First-principles data

HSE06 predicts that C3H5KN4O3S (P21/c) has a calculated layer band gap of 6.06 eV.
HSE06 predicts that Sb(TeO3)Cl (Pnma) has a calculated layer band gap of 4.51 eV.